When Ga₂VTaBe₂ (No. 187) is calculated with MACE-MPA-0 (machine-learned potential), the unit cell volume (Z = 1) is 76.39 Å³.

When Co4Ag (R-3m) is calculated with r²SCAN, the volume of the conventional unit cell (hexagonal axes, Z = 3) is 183.0 Å³ and the volume per atom is 12.20 Å³.

We ran r2SCANh on Cd₂BaO₃ (No. 44) and found that its volume of the conventional unit cell (12 atoms) is 191.0 Å³.

When AlNb₃N₄ (No. 187) is calculated with PBE, the volume of the conventional unit cell (8 atoms) is 84.10 Å³ and the volume per atom is 10.51 Å³.

We ran r2SCAN+rVV10 on Rb2Cr2O7 (C2/c) and found that its unit-cell volume (Z = 4) is 746.7 Å³.

When ordered AlAs₀.₂₅Sb₀.₇₅ (No. 160) is calculated with BLYP, the unit cell volume (hexagonal axes, 24 atoms) is 723.7 Å³.

When red bronze Mo₃KO₉ is calculated with vdW-DF3-opt2, the conventional cell volume (52 atoms) is 701.5 Å³.

We ran r²SCAN on AlMgSr₂N₃ (No. 2) and found that its unit cell volume is 211.3 Å³ and its number of atoms in the cell is 14.